Calculated properties

formula & space group & case & functional & remark & result \\
\hline
Au1 Ni2 Ti1 & P4/mmm, no. 123 & - & HSE06 & doubtful: it includes the strain energy of another functional's geometry & ΔH$_{f}$ -0.2 eV/atom \\
Cs1 O6 Pt1 U1 & Imma, no. 74 & - & r2SCAN & - & principal component of the electric field gradient at the cesium site 1.52 ×10²¹ V/m²; η$_{Q}$(Cs) 0.93; magnitude of the Cs quadrupole coupling constant 0.126 MHz; highest-frequency Cs NQR line 0.024 MHz \\
Ba1 H2 I1 & Fmmm, no. 69 & - & r2SCAN+rVV10 & - & m*$_{DOS}$,h 3.6 m0; N$_{V}$ (300 K) 1.7e+20 cm^-3; VB1–VB2 splitting 0.96 eV \\
I4/mmm Ba3In2O6(001) on Pm-3m BaSnO3(100) & - & - & r2SCAN+rVV10 with HSE06 band edges & - & VBO (Ba$_{3}$In$_{2}$O$_{6}$ relative to BaSnO$_{3}$) 0.805 eV; CBO (Ba$_{3}$In$_{2}$O$_{6}$ relative to BaSnO$_{3}$) 0.337 eV \\
Co1 Cr1 Fe1 O4 & P4$_{1}$22, no. 91 & - & r2SCAN+U & - & occupation n_2p per O atom 5.2; centroid of the occupied O 2p PDOS (E$_{VBM}$ = 0) -3.81 eV \\
Mg1 Se2 Sn1 & R-3m, no. 166 & at a pressure of 2 GPa & HSE06 & - & computed minimum direct energy gap 0.546 eV \\
Pb2 Rh3 Sb1 & Cmcm, no. 63 & - & r2SCAN & - & modulus of rigidity (G) 44 GPa; E-modulus 120 GPa \\
Fe1 Ni1 Pd4 & Cmmm, no. 65 & - & r2SCAN with spin–orbit coupling & - & spin part of the magnetisation 0.79 T \\
Gd7 O26 Ti8 & P1, no. 1 & - & r2SCAN+U & the magnetic order is undecided & maximum local moment m$_{max}$ 6.83 μB; saturation magnetisation μ_0M_s 0.17 T; magnetic energy difference ΔE = E$_{other}$ − E$_{FM}$ (lowest-energy other order) -2 meV per magnetic atom \\
Fe1 Rh1 Zr2 & Cmmm, no. 65 & - & PBEsol & - & V/N 16 Å³/atom \\
Fe1 Ni5 & Cmmm, no. 65 & - & PBEsol & - & λ$_{ep}$ (minority spin) 0.24; spin-resolved λ$_{tr}$ for the minority channel 0.26 \\
La5Zn3 & I4/mcm & - & r2SCAN & - & saturation magnetisation μ_0M_s 0.008 T; electron spin polarisation at ε$_{F}$ 3 % \\